{"formula": "monoclinic Ba2As2Se5", "sg": "P2_1", "xc": "r2SCAN+rVV10", "cell volume [Å³]": 1049, "number of formula units Z": 4}
{"formula": "monoclinic IrSbP", "sg": "P2_1/c", "xc": "GGA-PBEsol", "unit cell volume [Å³]": 220.8, "number of formula units Z": 4, "volume per atom [Å³]": 18.40}
{"formula": "hexagonal SrRh3Ga2", "sg": "P6/mmm", "xc": "SCAN+rVV10", "volume of the unit cell [Å³]": 103.7, "number of atoms in the cell": 6}
{"formula": "tetragonal AgMg2AlSe4", "sg": "I-42m", "xc": "r2SCAN+rVV10", "unit cell volume [Å³]": 402.4, "number of formula units Z": 2}
{"formula": "cubic Pa3Np", "sg": "Pm-3m", "xc": "GGA-PBE", "cell volume V (4 atoms) [Å³]": 97.76}
{"formula": "cubic Li2O", "sg": "Pn-3m", "xc": "SevenNet-l3i5 (machine-learned potential)", "volume of the unit cell [Å³]": 74.52, "number of atoms in the cell": 6}
{"formula": "Th2FeB10", "sg": "Pbam", "xc": "r2SCAN meta-GGA", "unit cell volume [Å³]": 264.2, "number of formula units Z": 2}
{"formula": "rhombohedral Ti3S2SeTe3", "sg": "R3", "xc": "rev-vdW-DF2", "volume of the conventional unit cell (hexagonal axes) [Å³]": 630.7, "number of atoms in the cell": 27}
{"formula": "PrRhAs", "sg": "I41md", "xc": "r2SCAN meta-GGA", "volume of the conventional unit cell (12 atoms) [Å³]": 258.0}
{"formula": "tetragonal NbMoCr2C2", "sg": "P4mm", "xc": "MACE-MPA-0 (machine-learned potential)", "unit-cell volume (Z = 1) [Å³]": 68.03}
{"formula": "orthorhombic BiHfTaO6", "sg": "Pna2_1", "xc": "GGA-PBEsol", "unit cell volume (Z = 4) [Å³]": 469.4}
{"formula": "monoclinic KLiSi2O5", "sg": "P2_1", "xc": "r2SCAN+rVV10", "unit-cell volume [Å³]": 230.4, "number of formula units Z": 2}
{"formula": "tetragonal MgSnBi2", "sg": "I-42d", "xc": "PET-OMat-S (machine-learned potential)", "cell volume V [Å³]": 627.5, "number of formula units Z": 4, "volume per atom [Å³]": 39.22}
{"formula": "CaPt5As", "sg": "R-3", "xc": "r2SCAN meta-GGA", "unit-cell volume (hexagonal axes) [Å³]": 729.1, "number of formula units Z": 6, "volume per atom [Å³]": 17.36}
{"formula": "trigonal CrWN2", "sg": "P-3m1", "xc": "PET-OMat-S (machine-learned potential)", "unit cell volume [Å³]": 37.42, "number of formula units Z": 1}
{"formula": "FePd8", "sg": "I4/mmm", "xc": "SevenNet-l3i5 (machine-learned potential)", "volume of the conventional unit cell (Z = 2) [Å³]": 268.1}
{"formula": "monoclinic BaBS3", "sg": "P2_1/c", "xc": "r2SCAN+rVV10", "unit cell volume [Å³]": 502.6, "number of atoms in the cell": 20}
{"formula": "orthorhombic Cr2OSeI2", "sg": "Pmm2", "xc": "rev-vdW-DF2", "volume of the conventional unit cell (6 atoms) [Å³]": 142.4}
{"formula": "spinel MgIn2O4", "sg": "Fd-3m", "xc": "MACE-MPA-0 (machine-learned potential)", "cell volume (56 atoms) [Å³]": 737.4, "volume per atom [Å³]": 13.17}
{"formula": "cubic Laves phase LuAl2", "xc": "r2SCAN+D3", "unit cell volume [Å³]": 449.8, "number of formula units Z": 8}
{"formula": "tetragonal Mo6SnSi", "sg": "P4/mmm", "xc": "HSE06 hybrid DFT", "volume of the conventional unit cell [Å³]": 123.8, "number of formula units Z": 1, "volume per atom [Å³]": 15.47}
{"formula": "cubic CaTiF6", "sg": "Fm-3m", "xc": "PET-OMat-S (machine-learned potential)", "unit cell volume (Z = 4) [Å³]": 577.4}
{"formula": "orthorhombic CrO2", "sg": "Pnma", "xc": "r2SCAN meta-GGA", "conventional cell volume (Z = 4) [Å³]": 124.0}
{"formula": "tetragonal LaIrSi3", "sg": "I4mm", "xc": "OFR2", "unit cell volume [Å³]": 179.5, "number of formula units Z": 2, "volume per atom [Å³]": 17.95}
{"formula": "orthorhombic AuCuSn8", "sg": "C222", "xc": "GGA-PBEsol", "unit cell volume [Å³]": 480.0, "number of formula units Z": 2}
{"formula": "In4AsBi3", "sg": "R3m", "xc": "SevenNet-l3i5 (machine-learned potential)", "cell volume (hexagonal axes) [Å³]": 904.4, "number of atoms in the cell": 24}
{"formula": "Cr16CoNi", "sg": "C2/m", "xc": "GGA-PBEsol", "unit cell volume [Å³]": 399.2, "number of atoms in the cell": 36, "volume per atom [Å³]": 11.09}
{"formula": "monoclinic Ca4SnO5", "sg": "P2_1/c", "xc": "r2SCAN meta-GGA", "unit cell volume [Å³]": 633.2, "number of atoms in the cell": 40, "volume per atom [Å³]": 15.83}
{"formula": "orthorhombic TlPtUSe3", "sg": "Cmcm", "xc": "r2SCAN+rVV10", "conventional cell volume [Å³]": 602.6, "number of formula units Z": 4}
{"formula": "SnSiO4", "sg": "P63mc", "xc": "GGA-PBEsol", "unit cell volume [Å³]": 269.8, "number of formula units Z": 2}
{"formula": "CaLaGaP", "sg": "Cmcm", "xc": "SCAN", "cell volume [Å³]": 431.0, "number of formula units Z": 4}
{"formula": "Nb2Pd2LiAg", "sg": "Amm2", "xc": "DFT-LDA", "volume of the conventional unit cell [Å³]": 184.1, "number of atoms in the cell": 12}